First-principles data

crystal; symmetry; system; theory; remark; result
MgPbF6; R-3; p-type carriers; HSE06 + SOC; The holes are so heavy that they may hop rather than move in bands, which the calculation assumes; "Seebeck coefficient S at T = 900 K and doping concentration 1e+18 cm⁻³ 937 μV K⁻¹; Seebeck coefficient S at T = 900 K and doping concentration 1e+19 cm⁻³ 738 μV K⁻¹; Seebeck coefficient S at T = 900 K and doping concentration 1e+20 cm⁻³ 540 μV K⁻¹; Seebeck coefficient S at T = 900 K and doping concentration 1e+21 cm⁻³ 342 μV K⁻¹"
Cu2LiSe2; P-421m; -; r2SCAN; -; calculated band gap 0.00 eV
C10H8Cl2Cu2N2; P-1; -; r²SCAN+rVV10 shifted to the HSE06 gap; -; "calculated offset of the absorption onset above the band gap 0.60 eV; threshold energy for direct absorption of 10 per micrometer 3.19 eV; direct optical absorption coefficient α at λ = 589 nm 0.00 per μm; η_max of an ideal 0.5 μm thick solar cell (direct transitions only) 5.6 %"
NiMn2Ti3P6O24; R3; -; r²SCAN+U; -; "elastic constant C11 225 GPa; elastic constant C12 94.2 GPa; elastic constant C13 86.2 GPa; elastic constant C33 204 GPa; elastic constant C44 53.6 GPa; elastic constant C14 -3.0 GPa"
B2 CuPd; -; -; PET-OMAD-S (machine-learned potential); without LO-TO splitting; maximum zone-center phonon frequency (no LO-TO splitting) 220 cm⁻¹
Ga4IrSr; Cmcm; -; r2SCAN; -; "optical reflectivity R at 450 nm 60 %; optical reflectivity R at 550 nm 63 %; optical reflectivity R at 633 nm 66 %; optical reflectivity R at 650 nm 66 %"
a-Hf0.76Sc0.14Si0.1O1.93; -; -; r²SCAN+rVV10; a learned potential made the glass; "volumetric mass density 8.133 g/cm^3; Young's modulus (Y) 141.599 GPa; average cation CN 6.132; average bond length 2.075 Å; energy of formation -3.653 eV/atom"
bixbyite In2O3; Ia-3; Si on In's site next to a vacancy of In; HSE06; the host may rearrange around Si_In–v_In(+1); association energy (positive = bound) for (Si_{In}-v_{In})^+ formed from Si_{In}^+ + v_{In}^0 1.25 eV